Simulation summary

| Formula | Symmetry | Theory | Result |
|---|---|---|---|
| CaCo5As3 | Cmcm, orthorhombic | DFT (r2SCAN) | Bader volume averaged over Ca sites 13.6 Å^3; Bader volume averaged over Co sites 12.1 Å^3; Bader volume averaged over As sites 18.2 Å^3 |
| Pd14GaSn | P4/mmm, tetragonal | DFT (r2SCAN) | Bader volume averaged over Pd sites 15.4 Å^3; Bader volume averaged over Ga sites 11.9 Å^3; Bader volume averaged over Sn sites 14.5 Å^3 |
| Mg3Si2O5(OH)4 | P31m | r2SCAN+rVV10 | Bader volume averaged over Mg sites 4.5 Å^3; Bader volume averaged over H sites 2.7 Å^3; Bader volume averaged over Si sites 2.8 Å^3; Bader volume averaged over O sites 16.0 Å^3 |
| C15H10F6S2 | P-1, triclinic | r2SCAN+rVV10 | Bader volume averaged over C sites 9.3 Å^3; Bader volume averaged over H sites 6.4 Å^3; Bader volume averaged over S sites 26.7 Å^3; Bader volume averaged over F sites 15.3 Å^3 |
| Tl2BiScTe4 | P2/m, monoclinic | r2SCAN+rVV10 | Bader volume averaged over Tl sites 31.7 Å^3; Bader volume averaged over Bi sites 26.1 Å^3; Bader volume averaged over Sc sites 12.4 Å^3; Bader volume averaged over Te sites 40.7 Å^3 |
| EuGa2Br8 | C2/m | r2SCAN+rVV10 | Bader volume averaged over Eu sites 21.9 Å^3; Bader volume averaged over Ga sites 12.7 Å^3; Bader volume averaged over Br sites 39.8 Å^3 |
| MnAg3Au6 | P-1, triclinic | DFT (r2SCAN) | Bader volume averaged over Mn sites 11.5 Å^3; Bader volume averaged over Ag sites 15.7 Å^3; Bader volume averaged over Au sites 19.0 Å^3 |
| TaO2Cl | Cmcm, orthorhombic | r2SCAN+rVV10 | Bader volume averaged over Ta sites 9.4 Å^3; Bader volume averaged over O sites 12.9 Å^3; Bader volume averaged over Cl sites 27.8 Å^3 |
| C18H18Bi2Br6S4 | P-1, triclinic | r2SCAN+rVV10 | Bader volume averaged over Bi sites 21.7 Å^3; Bader volume averaged over C sites 10.9 Å^3; Bader volume averaged over H sites 6.6 Å^3; Bader volume averaged over S sites 22.0 Å^3; Bader volume averaged over Br sites 38.8 Å^3 |
| Zn4Ga4Al | I4/mmm, tetragonal | DFT (r2SCAN) | Bader volume averaged over Zn sites 14.9 Å^3; Bader volume averaged over Ga sites 17.5 Å^3; Bader volume averaged over Al sites 13.3 Å^3 |
| Fe4Rh3Pd | P4/mmm, tetragonal | DFT (r2SCAN) | Bader volume averaged over Fe sites 10.5 Å^3; Bader volume averaged over Rh sites 16.7 Å^3; Bader volume averaged over Pd sites 16.3 Å^3 |
| Y3Cu4Ag2 | C2/m, monoclinic | DFT (r2SCAN) | Bader volume averaged over Y sites 16.1 Å^3; Bader volume averaged over Cu sites 19.4 Å^3; Bader volume averaged over Ag sites 24.4 Å^3 |
| Zr20Ge13 | P2/m | DFT (r2SCAN) | Bader volume averaged over Zr sites 16.6 Å^3; Bader volume averaged over Ge sites 24.6 Å^3 |
| CaPdGa2Al4 | P4/mmm | DFT (r2SCAN) | Bader volume averaged over Ca sites 14.4 Å^3; Bader volume averaged over Pd sites 34.4 Å^3; Bader volume averaged over Ga sites 29.5 Å^3; Bader volume averaged over Al sites 10.1 Å^3 |
| La2CuZn3 | Pmm2, orthorhombic | DFT (r2SCAN) | Bader volume averaged over La sites 23.4 Å^3; Bader volume averaged over Cu sites 20.7 Å^3; Bader volume averaged over Zn sites 21.7 Å^3 |
| ScMgCuAu | F-43m, cubic | DFT (r2SCAN) | Bader volume averaged over Sc sites 11.0 Å^3; Bader volume averaged over Mg sites 5.9 Å^3; Bader volume averaged over Cu sites 21.1 Å^3; Bader volume averaged over Au sites 30.9 Å^3 |
| K2MoI4O14 | C2/c | DFT (r2SCAN) | Bader volume averaged over K sites 19.4 Å^3; Bader volume averaged over Mo sites 9.3 Å^3; Bader volume averaged over I sites 16.5 Å^3; Bader volume averaged over O sites 16.0 Å^3 |
| BaSeS3 | Pnma, orthorhombic | r2SCAN+rVV10 | Bader volume averaged over Ba sites 27.0 Å^3; Bader volume averaged over Se sites 18.3 Å^3; Bader volume averaged over S sites 28.8 Å^3 |
| SC16 GaAs | Pa-3 | DFT (r2SCAN) | Bader volume averaged over Ga sites 16.2 Å^3; Bader volume averaged over As sites 26.0 Å^3 |
| Sc2PdAl3 | R-3m | DFT (r2SCAN) | Bader volume averaged over Sc sites 12.3 Å^3; Bader volume averaged over Pd sites 28.8 Å^3; Bader volume averaged over Al sites 17.1 Å^3 |
| Ba4BiO6 | R-3c, rhombohedral | DFT (r2SCAN) | Bader volume averaged over Ba sites 24.7 Å^3; Bader volume averaged over Bi sites 15.0 Å^3; Bader volume averaged over O sites 16.1 Å^3 |
| Tl3PaPu2S6 | C2/m, monoclinic | r2SCAN+rVV10 | Bader volume averaged over Tl sites 30.4 Å^3; Bader volume averaged over Pa sites 20.3 Å^3; Bader volume averaged over Pu sites 21.3 Å^3; Bader volume averaged over S sites 28.2 Å^3 |
| Sc5Sb3 | Pnma, orthorhombic | DFT (r2SCAN) | Bader volume averaged over Sc sites 13.8 Å^3; Bader volume averaged over Sb sites 38.5 Å^3 |
| NbW2MoS8 | Pmm2, orthorhombic | r2SCAN+rVV10 | Bader volume averaged over Nb sites 11.8 Å^3; Bader volume averaged over W sites 13.0 Å^3; Bader volume averaged over Mo sites 12.6 Å^3; Bader volume averaged over S sites 21.3 Å^3 |